Within r²SCAN, Al5HfN6 (C2/m) is found to have a ⟨dNN⟩ (Al site, 6-fold coordination) of 2.056 Å.